{"compound": "hexagonal Al1 Bi2 Hf3 Zr3", "space_group": "P-62m, #189", "method": "r²SCAN", "average interband ε₂ between 800 and 2500 nm": 31}
{"compound": "orthorhombic Cu2 Sc1 Si1", "space_group": "Cmcm, #63", "method": "r²SCAN", "average interband ε₂ between 800 and 2500 nm": 17}
{"compound": "hexagonal As4 Ba1 Rh6", "space_group": "P-6m2, #187", "method": "r²SCAN", "average interband ε₂ between 800 and 2500 nm": 26}
{"compound": "tetragonal Mn1 Pd1 Pt2", "space_group": "I4/mmm, #139", "method": "r²SCAN", "average interband ε₂ between 800 and 2500 nm": 53}
{"compound": "Sc4PdInAl2", "space_group": "R-3m", "method": "r²SCAN", "average interband ε₂ between 800 and 2500 nm": 27}
{"compound": "monoclinic Ca3 Ge2 Zn2", "space_group": "C2/m, #12", "method": "r²SCAN", "average interband ε₂ between 800 and 2500 nm": 12}